Simulation summary

[r2SCAN+rVV10] Sn3GeSe4 (Pm, monoclinic): field gradient Vzz (Ge) = -7.45 ×10²¹ V/m², field gradient's asymmetry (Ge) = 0.23, quadrupole coupling size (Ge) = 35.3 MHz, highest NQR line (Ge) = 5.86 MHz